| compound | symmetry | method | remark | result | lab value |
|---|---|---|---|---|---|
| neodymium dioxymonocyanamide (Nd2O2(CN2)) | P-3m1 | DFT-r2SCAN | - | phonon entropy at 50 K 9.8 J/(mol K); phonon entropy at 100 K 37.8 J/(mol K); phonon entropy at 200 K 96.6 J/(mol K); phonon entropy at 298 K 143.5 J/(mol K); phonon entropy at 600 K 243.6 J/(mol K); phonon entropy at 1000 K 325.5 J/(mol K) | - |
| La5O12Ti2 | C2/m | DFT-r2SCAN | - | ΔE_hull 72 meV per atom; cohesive energy per atom 6.84 eV atom⁻¹; density of states at the Fermi level 0.42 per eV per atom; band value of the electronic specific heat coefficient 18.8 mJ/(mol K²); mass density 5.66 g/cm^3 | - |
| Ag3Cl8Ru | R-3m | r²SCAN+rVV10 | - | ΔE_hull 1 meV per atom; cohesive energy per atom 2.94 eV atom⁻¹; density of states at the Fermi level 0.22 per eV per atom; band value of the electronic specific heat coefficient 6.1 mJ/(mol K²); mass density 4.17 g/cm^3 | - |
| AmAs2Li4 | R-3m | DFT-r2SCAN | - | ΔE_hull 8 meV per atom; cohesive energy per atom 2.98 eV atom⁻¹; density of states at the Fermi level 0.17 per eV per atom; band value of the electronic specific heat coefficient 2.80 mJ/(mol K²); mass density 5.46 g/cm^3; formation energy per atom including spin-orbit coupling -0.923 eV atom⁻¹ | - |
| a-IGTO (Sn:Ga:In = 56:23:21) | - | r²SCAN+rVV10 | a learned potential made the glass | vibrational entropy S_vib at room temperature 2.41 k_B per atom; zero-point energy 67.9 meV per atom | - |
| a-Si-La-Al-O (cation ratio Si:La:Al = 51:36:13) | - | r²SCAN+rVV10 | a learned potential made the glass | vibrational entropy S_vib at room temperature 2.19 k_B per atom; zero-point energy 84.9 meV per atom | - |
| Ti7GaC8 | Fm-3m | r²SCAN, harmonic | - | upper edge divided by lower edge of the lowest-frequency gap in the r2SCAN phonon spectrum (set to 1 without a gap) 1; zero-point energy EZP from r2SCAN phonons 77.2 meV per atom; r2SCAN vibrational entropy at 298 K 232 J/(mol K); volumetric heat capacity at 298 K in the harmonic approximation (r2SCAN) 2.89 MJ/(m³·K) | - |
| Ni6PbZn | P-6m2 | PBEsol+DMFT | - | electronic specific-heat coefficient γ 56.768 mJ/(mol K²) | - |
| Ge2SeY3 | Immm | DFT-r2SCAN | - | ΔE_hull 62 meV per atom; cohesive energy per atom 5.13 eV atom⁻¹; density of states at the Fermi level 0.42 per eV per atom; band value of the electronic specific heat coefficient 6.00 mJ/(mol K²); mass density 5.44 g/cm^3 | - |
| Al3Y4Zn | Imm2 | DFT-r2SCAN | - | ΔE_hull 24 meV per atom; cohesive energy per atom 4.02 eV atom⁻¹; density of states at the Fermi level 0.67 per eV per atom; band value of the electronic specific heat coefficient 12.64 mJ/(mol K²); mass density 4.17 g/cm^3 | - |
| AsCr2Pd8 | Immm | DFT-r2SCAN | - | ΔE_hull 69 meV per atom; cohesive energy per atom 4.06 eV atom⁻¹; density of states at the Fermi level 0.61 per eV per atom; band value of the electronic specific heat coefficient 15.8 mJ/(mol K²); mass density 10.11 g/cm^3 | - |
| niobium diphosphide (NbP2) | C2/m | PET-OMAD-S (machine-learned potential) | - | lowest zone-centre optic mode frequency (negative when imaginary) 158.5 cm⁻¹; coefficient of linear expansion at room temperature averaged over the three principal axes 5.179 ppm/°C; Grüneisen parameter at room temperature 0.969; heat capacity Cp at room temperature 65.34 J/(mol K); standard entropy at 298.15 K 66.63 J/(mol K) | - |
| Mn3Ni2O8 | C2/m | r²SCAN+U | - | constant-volume heat capacity at 50 K 17 J/(mol K); constant-volume heat capacity at 100 K 66 J/(mol K); constant-volume heat capacity at 200 K 168 J/(mol K); constant-volume heat capacity at 298 K 230 J/(mol K); constant-volume heat capacity at 600 K 295 J/(mol K); constant-volume heat capacity at 1000 K 313 J/(mol K) | - |
| Al8La | I4/mmm | DFT-r2SCAN | - | ΔE_hull 154 meV per atom; cohesive energy per atom 3.69 eV atom⁻¹; density of states at the Fermi level 0.45 per eV per atom; band value of the electronic specific heat coefficient 9.45 mJ/(mol K²); mass density 3.47 g/cm^3 | - |
| GaPd2Sr2 | Fdd2 | DFT-r2SCAN | - | ΔE_hull 0.0 meV per atom; cohesive energy per atom 3.64 eV atom⁻¹; density of states at the Fermi level 0.52 per eV per atom; band value of the electronic specific heat coefficient 6.15 mJ/(mol K²); mass density 6.26 g/cm^3 | - |
| Bi2CaO4 | C2/m | r²SCAN+rVV10 | - | constant-volume heat capacity at 50 K 35.7 J/(mol K); constant-volume heat capacity at 100 K 72.1 J/(mol K); constant-volume heat capacity at 200 K 123.9 J/(mol K); constant-volume heat capacity at 298 K 147.0 J/(mol K); constant-volume heat capacity at 600 K 166.6 J/(mol K); constant-volume heat capacity at 1000 K 171.5 J/(mol K) | Bi2CaO4 (C2/c): heat capacity = 151.3 J/(mol K) (298.15 K) |
| BaIn4Pt4 | P4_2/nmc | DFT-r2SCAN | - | ΔE_hull 26 meV per atom; cohesive energy per atom 4.51 eV atom⁻¹; density of states at the Fermi level 0.48 per eV per atom; band value of the electronic specific heat coefficient 10.26 mJ/(mol K²); mass density 11.14 g/cm^3; formation energy per atom including spin-orbit coupling -0.656 eV atom⁻¹ | - |
| Cu3Ga4InLa2 | P-4m2 | DFT-r2SCAN | - | ΔE_hull 15 meV per atom; cohesive energy per atom 3.85 eV atom⁻¹; density of states at the Fermi level 0.39 per eV per atom; band value of the electronic specific heat coefficient 9.2 mJ/(mol K²); mass density 7.38 g/cm^3 | - |
| Ga5PdSc | P4/mmm | DFT-r2SCAN | - | ΔE_hull 0.0 meV per atom; cohesive energy per atom 3.68 eV atom⁻¹; density of states at the Fermi level 0.32 per eV per atom; band value of the electronic specific heat coefficient 5.25 mJ/(mol K²); mass density 6.91 g/cm^3 | - |
| Al9Sc2Zr | P-3m1 | DFT-PBEsol | - | coefficient of linear expansion at room temperature averaged over the three principal axes 11.86 ppm/°C; Grüneisen parameter at room temperature 1.581; heat capacity Cp at room temperature 273.5 J/(mol K); standard entropy at 298.15 K 283.4 J/(mol K) | - |
| AlCuHf | Imma | DFT-r2SCAN | - | ΔE_hull 38 meV per atom; cohesive energy per atom 5.02 eV atom⁻¹; density of states at the Fermi level 0.55 per eV per atom; band value of the electronic specific heat coefficient 3.87 mJ/(mol K²); mass density 9.43 g/cm^3; formation energy per atom including spin-orbit coupling -0.404 eV atom⁻¹ | - |
| Ba3Zn4 | Immm | r²SCAN+rVV10, harmonic, at constant volume | - | Cv (r2SCAN, harmonic, T = 298 K) 172.2 J/(mol K) | - |
| hafnium indium carbide (Hf2InC) | R3m | DFT-r2SCAN | - | ΔE_hull 29 meV per atom; cohesive energy per atom 6.47 eV atom⁻¹; density of states at the Fermi level 0.21 per eV per atom; band value of the electronic specific heat coefficient 2.00 mJ/(mol K²); mass density 11.41 g/cm^3; formation energy per atom including spin-orbit coupling -0.793 eV atom⁻¹ | Hf2InC (211 MAX phase, P63/mmc): Sommerfeld coefficient = 3.4 mJ/(mol K²) (low-temperature heat capacity); Hf2InC (P63/mmc): density = 11.57 g/cm³ (theoretical density from lattice parameters) |
| Ag2S2Sr | P-3m1 | DFT-PBEsol | - | lowest zone-centre optic mode frequency (negative when imaginary) 63.84 cm⁻¹; coefficient of linear expansion at room temperature averaged over the three principal axes 19.55 ppm/°C; linear thermal expansivity normal to the c-axis at room temperature 19.63 ppm/°C; αc at room temperature 19.39 ppm/°C; Grüneisen parameter at room temperature 2.084; heat capacity Cp at room temperature 123.35 J/(mol K) | - |
| Sc3MnC3 | Cmcm | DFT-r2SCAN | - | ΔE_hull 25 meV per atom; cohesive energy per atom 5.97 eV atom⁻¹; density of states at the Fermi level 0.56 per eV per atom; band value of the electronic specific heat coefficient 9.24 mJ/(mol K²); mass density 4.07 g/cm^3 | - |
| ZrO2 | C2/m | r²SCAN, harmonic | - | upper edge divided by lower edge of the lowest-frequency gap in the r2SCAN phonon spectrum (set to 1 without a gap) 1; zero-point energy EZP from r2SCAN phonons 66.8 meV per atom; r2SCAN vibrational entropy at 298 K 57.9 J/(mol K) | ZrO2 (monoclinic, P21/c): standard entropy = 50.6 J/(mol K) (298 K) |
| Mg4Pt4Y3 | Immm | DFT-r2SCAN | - | ΔE_hull 39 meV per atom; cohesive energy per atom 4.77 eV atom⁻¹; density of states at the Fermi level 0.46 per eV per atom; band value of the electronic specific heat coefficient 12.1 mJ/(mol K²); mass density 8.32 g/cm^3; formation energy per atom including spin-orbit coupling -0.939 eV atom⁻¹ | - |
| amorphous Si38Zr36La26 oxide | - | r²SCAN+rVV10 | a learned potential made the glass | vibrational entropy S_vib at room temperature 2.24 k_B per atom; zero-point energy 78.4 meV per atom | - |
| Pd9SnBi2 | P4/mmm | DFT-r2SCAN | - | ΔE_hull 17 meV per atom; cohesive energy per atom 4.04 eV atom⁻¹; density of states at the Fermi level 0.56 per eV per atom; band value of the electronic specific heat coefficient 15.8 mJ/(mol K²); mass density 12.28 g/cm^3; formation energy per atom including spin-orbit coupling -0.273 eV atom⁻¹ | - |
| HZO (HfZrO4) | Pmn2_1 | PET-OMAD-S (machine-learned potential) | - | lowest zone-centre optic mode frequency (negative when imaginary) 76.35 cm⁻¹; coefficient of linear expansion at room temperature averaged over the three principal axes 8.796 ppm/°C; Grüneisen parameter at room temperature 1.950; heat capacity Cp at room temperature 114.24 J/(mol K); standard entropy at 298.15 K 108.60 J/(mol K) | - |
| GaIrNi2 | P4/mmm | DFT-r2SCAN | - | ΔE_hull 23 meV per atom; cohesive energy per atom 5.06 eV atom⁻¹; density of states at the Fermi level 0.69 per eV per atom; band value of the electronic specific heat coefficient 6.52 mJ/(mol K²); mass density 12.86 g/cm^3; formation energy per atom including spin-orbit coupling -0.237 eV atom⁻¹ | - |
| OSc3Zn | Pm-3m | PBEsol, harmonic | - | PBEsol first phonon gap edge ratio (upper/lower, 1 if gapless) 1.18; phonon zero-point energy (ZPE) with the PBEsol functional 45.2 meV per atom; vibrational entropy at 298 K (PBEsol) 132.0 J/(mol K) | - |